Computed values

We ran r2SCAN+rVV10 fit to orders, Monte Carlo on RbMn4AsSe3 (space group Amm2) (transition: Néel) and found that its Néel point from a spin-model fit to magnetic orders is 466 K.